Calculated properties

monoclinic YCuZn$_{11}$ (#12); r2SCAN (remark: metallic, and in good metals electrons carry most of the heat); B/G: 1.73; P-wave velocity V$_P$: 4.82 km/s; speed of sound (transverse waves): 2.75 km/s; average acoustic velocity: 3.06 km/s; Debye temperature: 371 K; κ$_{ph}$,min: 0.95 W/mK
tetragonal Rh$_4$Cu$_{15}$Au (#123); r2SCAN; mean ε2 over 800–2500 nm (interband only, no Drude term): 39
tetragonal YAu$_2$Al$_2$ (#129); r2SCAN; optical dielectric constant (real part, 633 nm): -5.5; imaginary permittivity ε″ at 633 nm: 11
rhombohedral AuRhS$_2$ (#166); MACE-MPA-0 (machine-learned potential); lowest optical phonon frequency at Γ (imaginary shown as negative): 74.16 cm⁻¹
RbNaSeO3 (P-3m1); r2SCAN shifted to the HSE06 gap; refractive index perpendicular to the c axis at 589 nm: 1.76; c-axis refractive index at 589 nm: 1.63
tetragonal MgTi$_4$Ru$_5$ (#123); r2SCAN; imaginary part of the interband dielectric function at 0.5 eV: 35; imaginary part of the interband dielectric function at 0.75 eV: 16; imaginary part of the interband dielectric function at 1 eV: 10; imaginary part of the interband dielectric function at 1.25 eV: 11; imaginary part of the interband dielectric function at 1.5 eV: 19; imaginary part of the interband dielectric function at 2 eV: 30
orthorhombic Sb$_2$Te$_2$S (#62); r2SCAN+rVV10; calculated E$_{gap}$: 0.28 eV
orthorhombic Ca$_2$PO$_3$N (#62), conduction-band electrons; r2SCAN + spin-orbit coupling; thermopower at 900 K for a doping level of 1e+18 cm⁻³: -634 μV/K; thermopower at 900 K for a doping level of 1e+19 cm⁻³: -437 μV/K; thermopower at 900 K for a doping level of 1e+20 cm⁻³: -256 μV/K; thermopower at 900 K for a doping level of 1e+21 cm⁻³: -129 μV/K